{"formula": "L12 Pt3Ag", "sg": "Pm-3m", "case": "Pb substituting for Ag, 25% Pb", "xc": "LDA", "density of states within about 0.4 eV of the Fermi energy [states/eV per atom]": 0.922}
{"formula": "L12 TiNi3", "sg": "Pm-3m", "xc": "r2SCAN", "density of states within about 0.4 eV of the Fermi energy [states/eV per atom]": 0.686}
{"formula": "HfVSe4", "sg": "P-3m1", "case": "2/2 SL", "xc": "HSE06+D3(BJ)", "density of states within about 0.4 eV of the Fermi energy [states/eV per atom]": 0.214, "spin polarization near the Fermi level [%]": 84.38, "largest atomic spin magnetic moment [μB]": 1.376}
{"formula": "Mn2FeIr2CoAl2", "sg": "P-4m2", "xc": "r2SCAN", "remark": "doubtful: the cell's symmetry or starting geometry may have kept it from a lower structure", "density of states within about 0.4 eV of the Fermi energy [states/eV per atom]": 0.568, "spin polarization near the Fermi level [%]": -2.05}
{"formula": "Y2Zn5Si", "sg": "P21/m", "case": "aluminum substituting for zinc (3-fold site), sublattice concentration 1/20", "xc": "PBEsol", "density of states within about 0.4 eV of the Fermi energy [states/eV per atom]": 0.342}
{"formula": "Ba2MgZnGe2", "sg": "P-4m2", "xc": "r²SCAN+SOC", "density of states within about 0.4 eV of the Fermi energy [states/eV per atom]": 0.129}
{"formula": "SmCuSi", "sg": "P63/mmc", "xc": "PBEsol", "density of states within about 0.4 eV of the Fermi energy [states/eV per atom]": 2.788, "spin polarization near the Fermi level [%]": 80.68, "largest atomic spin magnetic moment [μB]": 5.456}
{"formula": "V8GaC4", "sg": "P-1", "case": "neutral vanadium vacancy (site 1 of 4), 26-atom supercell", "xc": "HSE06", "density of states within about 0.4 eV of the Fermi energy [states/eV per atom]": 0.459}